Computed values

Formula  Space group  Theory  Result
Mg5Au6Ga  Immm  MACE-MPA-0 (machine-learned potential)  unit cell volume (24 atoms) 427.9 Å³; volume per atom 17.83 Å³
BiBa3O  Pm-3m  PET-OMat-S (machine-learned potential)  unit-cell volume (Z = 1) 167.5 Å³